When CoCrN2 in R3m is calculated with r²SCAN (remark: metallic, and in good metals electrons carry most of the heat), the Pugh's ductility index (B/G) is 3.79, the longitudinal sound velocity vL is 6.75 km s⁻¹, the vt is 2.98 km s⁻¹, the average acoustic velocity is 3.36 km s⁻¹, the TD is 461 K and the lower limit of lattice thermal conductivity is 1.5 W m-1 K-1.
When Sn5Bi in P6/mmm is calculated with r²SCAN (remark: metallic, and in good metals electrons carry most of the heat), the Pugh's ductility index (B/G) is 1.91, the longitudinal sound velocity vL is 3.38 km s⁻¹, the vt is 1.88 km s⁻¹, the average acoustic velocity is 2.09 km s⁻¹, the TD is 203 K and the lower limit of lattice thermal conductivity is 0.42 W m-1 K-1.
We ran r2SCAN+U on CrSnO4 in C2/m and found that its Pugh's ductility index (B/G) is 2.01, its longitudinal sound velocity vL is 7.69 km s⁻¹, its vt is 4.20 km s⁻¹, its average acoustic velocity is 4.69 km s⁻¹, its TD is 630 K and its lower limit of lattice thermal conductivity is 1.8 W m-1 K-1.
We ran r²SCAN on Ti2PdAuAl2 in P-6m2 (remark: metallic, and in good metals electrons carry most of the heat) and found that its Pugh's ductility index (B/G) is 2.26, its longitudinal sound velocity vL is 5.39 km s⁻¹, its vt is 2.85 km s⁻¹, its average acoustic velocity is 3.18 km s⁻¹, its TD is 376 K and its lower limit of lattice thermal conductivity is 0.97 W m-1 K-1.
When Ti2Fe2CoRhAl2 in P-4m2 is calculated with r²SCAN, the Pugh's ductility index (B/G) is 1.47, the longitudinal sound velocity vL is 7.53 km s⁻¹, the vt is 4.49 km s⁻¹, the average acoustic velocity is 4.97 km s⁻¹, the TD is 638 K and the lower limit of lattice thermal conductivity is 1.7 W m-1 K-1.
We ran r2SCAN+rVV10 on Y4PtAuSe2 in P2/m (remark: metallic, and in good metals electrons carry most of the heat) and found that its Pugh's ductility index (B/G) is 2.26, its longitudinal sound velocity vL is 4.10 km s⁻¹, its vt is 2.17 km s⁻¹, its average acoustic velocity is 2.42 km s⁻¹, its TD is 248 K and its lower limit of lattice thermal conductivity is 0.56 W m-1 K-1.
When Ag3Sn in P-6m2 is calculated with r²SCAN (remark: metallic, and in good metals electrons carry most of the heat), the Pugh's ductility index (B/G) is 6.50, the longitudinal sound velocity vL is 3.19 km s⁻¹, the vt is 1.14 km s⁻¹, the average acoustic velocity is 1.30 km s⁻¹, the TD is 143 K and the lower limit of lattice thermal conductivity is 0.42 W m-1 K-1.
We ran r2SCAN+rVV10 on AsI3F6 in P-1 and found that its Pugh's ductility index (B/G) is 2.21, its longitudinal sound velocity vL is 2.29 km s⁻¹, its vt is 1.22 km s⁻¹, its average acoustic velocity is 1.36 km s⁻¹, its TD is 144 K and its lower limit of lattice thermal conductivity is 0.33 W m-1 K-1.